| crystal | space group | functional | remark | result |
|---|---|---|---|---|
| GdCrO3 | Pnma | MACE-MPA-0+D3(BJ) (machine-learned potential) | not the ground state | volume of the conventional unit cell 228.9 Å³; number of atoms in the cell 20 |
| BaHfSb2O8 | P-3m1 | r2SCAN+D3(BJ)-ATM | - | volume of the conventional unit cell 212.4 Å³; number of atoms in the cell 12 |
| Na2ThH6 | P-62m | r2SCAN | - | volume of the conventional unit cell (9 atoms) 108.2 Å³ |
| CoPdSi2 | P21 | PBE | - | volume of the conventional unit cell (Z = 2) 100.8 Å³; volume per atom 12.60 Å³ |
| LaRu3SiGe | P63/mmc | PBEsol | - | volume of the conventional unit cell (12 atoms) 201.3 Å³; volume per atom 16.77 Å³ |
| Hf2NbC2N | I4mm, No. 107 | PET-MAD-S 1.6 (machine-learned potential) | - | volume of the conventional unit cell (Z = 2) 141.4 Å³; volume per atom 11.78 Å³ |
| Zr3RuPt2 | P4/mmm, No. 123 | r2SCAN | - | volume of the conventional unit cell (6 atoms) 109.4 Å³ |
| Y2Mn5Co12 | R-3m, No. 166 | r2SCAN | - | volume of the conventional unit cell (hexagonal axes, Z = 3) 768.9 Å³ |
| Ba2CN2Cl2 | C2/m, No. 12 | r2SCAN | - | volume of the conventional unit cell 348.1 Å³; number of formula units Z 2; volume per atom 24.86 Å³ |
| CdZr2Al | P4/mmm, No. 123 | PET-OMAD-S (machine-learned potential) | - | volume of the conventional unit cell (Z = 1) 78.46 Å³ |
| L12 TaRh3 | Pm-3m | r2SCAN | - | volume of the conventional unit cell 57.68 Å³; number of atoms in the cell 4; volume per atom 14.42 Å³ |
| Sb | Fm-3m, No. 225 | PBEsol+SOC | - | volume of the conventional unit cell 105.2 Å³; number of atoms in the cell 4; volume per atom 26.30 Å³ |
| Li2Ti3Al5 | Pmma, No. 51 | r2SCAN | - | volume of the conventional unit cell 325.0 Å³; number of atoms in the cell 20; volume per atom 16.25 Å³ |
| BiPO4 | Cmcm, No. 63 | r2SCAN | - | volume of the conventional unit cell (24 atoms) 322.3 Å³ |
| VAl | P21/m, No. 11 | r2SCAN | - | volume of the conventional unit cell 56.28 Å³; number of atoms in the cell 4 |
| AlB3P4 | C2/m, No. 12 | PBE+D3(BJ) | - | volume of the conventional unit cell 501.3 Å³; number of atoms in the cell 32 |
| AlIrV2O8 | C2/m, No. 12 | r2SCAN+U | - | volume of the conventional unit cell 275.5 Å³; number of formula units Z 2 |
| MoPt3 | P63/mmc, No. 194 | MACE-MPA-0 (machine-learned potential) | - | volume of the conventional unit cell (Z = 2) 122.0 Å³ |
| CuSbF6 | P3m1, No. 156 | SevenNet-0 (machine-learned potential) | - | volume of the conventional unit cell 423.9 Å³; number of atoms in the cell 24 |
| Li3Cu2SbO6 | C2/m, No. 12 | r2SCAN | - | volume of the conventional unit cell (24 atoms) 232.3 Å³ |
| Fe2Pt8Ga | C2/m, No. 12 | r2SCAN | - | volume of the conventional unit cell 325.4 Å³; number of atoms in the cell 22 |
| LaNi4Ga | P-6m2, No. 187 | r2SCAN | - | volume of the conventional unit cell 88.26 Å³; number of atoms in the cell 6 |
| PtNi | R-3m | SevenNet-0 (machine-learned potential) | - | volume of the conventional unit cell (hexagonal axes, 6 atoms) 81.00 Å³; volume per atom 13.50 Å³ |
| BaAuGaSn2 | I4mm, No. 107 | optB86b-vdW | - | volume of the conventional unit cell 261.5 Å³; number of formula units Z 2; volume per atom 26.15 Å³ |
| V3W3Mo | P-1, No. 2 | PBEsol | - | volume of the conventional unit cell (Z = 2) 202.4 Å³ |
| Cs2CdF4 | I4/mmm, No. 139 | r2SCAN | - | volume of the conventional unit cell (14 atoms) 295.5 Å³; volume per atom 21.11 Å³ |
| KAuSe | Cmcm, No. 63 | BEEF-vdW | - | volume of the conventional unit cell (12 atoms) 391.3 Å³ |
| AgTmSe2 | R-3m, No. 166 | SevenNet-l3i5 (machine-learned potential) | doubtful: it relaxed to a cell whose proportions differ from the given one's by over 8% | volume of the conventional unit cell (hexagonal axes) 287.7 Å³; number of atoms in the cell 12 |
| CoNbF6 | Fm-3m | PBE | - | volume of the conventional unit cell 527.7 Å³; number of atoms in the cell 32 |
| La2O2Se | I4/mmm, No. 139 | r2SCAN | - | volume of the conventional unit cell (Z = 2) 206.9 Å³ |
| Ag2HgSnSe2Te2 | Fmm2 | PET-OMAD-S (machine-learned potential) | - | volume of the conventional unit cell (Z = 4) 962.7 Å³; volume per atom 30.08 Å³ |
| Tl2HfZrS4Cl2 | Pm | HSE06 | - | volume of the conventional unit cell (10 atoms) 273.1 Å³ |